Simulation summary

At the GGA-PBE level, O6ScSr2Ta [Amm2, No. 38] shows a unit-cell volume (Z = 2) of 273.8 Å³ and a volume per atom of 13.69 Å³. According to r²SCAN, orthorhombic GeMnNi has a cell volume (Z = 4) of 158.0 Å³. At the revPBE level, GeNi4Si3 [R3, No. 146] shows a volume of the conventional unit cell (hexagonal axes) of 292.1 Å³ and a number of formula units Z of 3. At the EAM (force field) level, Ag3Al4Ti7 [P4mm, No. 99] shows a unit cell volume of 245.5 Å³ and a number of formula units Z of 1. According to optPBE-vdW, C2Si3Sn [Cm, No. 8] has a unit cell volume (12 atoms) of 195.1 Å³ and a volume per atom of 16.25 Å³. At the GGA-PBEsol level, O4TeTi [Cmmm, No. 65] shows a unit cell volume (Z = 2) of 145.8 Å³. According to LDA, RbAu (rubidium auride) [Pm-3m, No. 221] has a unit cell volume (2 atoms) of 58.98 Å³. According to r²SCAN, Pb4SeTe3 [Cmmm, No. 65] has a volume of the conventional unit cell of 536.3 Å³, a number of formula units Z of 2 and a volume per atom of 33.52 Å³.